Within r2SCAN and HSE06, Ag2V2O7 in C2/m is found to have an ω_LO,max of 989 cm-1.
Within r2SCAN+U and HSE06, MnVO3 in P-1 is found to have an ω_LO,max of 781 cm-1.
Within r2SCAN+U and HSE06, YMnF7 in P21/c is found to have an ω_LO,max of 729 cm-1.
LiHSO4 in P21/c was studied in r2SCAN and r2SCAN+rVV10, where its ω_LO,max equals 3068 cm-1.
CdZn4Se5 in I-4m2 was studied in r²SCAN, where its ω_LO,max equals 241 cm-1.
CoRuF6 in R-3 was studied in r2SCAN+U and HSE06, where its ω_LO,max equals 673 cm-1.
Within r2SCAN and r2SCAN+rVV10, In2HfF6 in P-3m1 is found to have an ω_LO,max of 546 cm-1.
Within r²SCAN, LiSi2B in P42/nmc is found to have an ω_LO,max of 692 cm-1.
BaMgCr2O8 in P-3m1 was studied in r²SCAN, where its ω_LO,max equals 1030 cm-1.
SrAgSbTe3 in P21/m was studied in r2SCAN and r2SCAN+rVV10, where its ω_LO,max equals 162 cm-1.
Within r2SCAN and PBEsol+U, CoGa2Se4 in I-4 is found to have an ω_LO,max of 268 cm-1.
Within r2SCAN+U and PBEsol+U, PdCrSbO6 in P42nm is found to have an ω_LO,max of 756 cm-1.